First-principles data

Crystal  Symmetry  Functional  Result
ClGaS  P3m1  r²SCAN+rVV10  total moment μ_tot 0.00 μB per formula unit
CsCl-type GdAg  Pm-3m  r2SCAN  net magnetic moment 0.00 μB/formula unit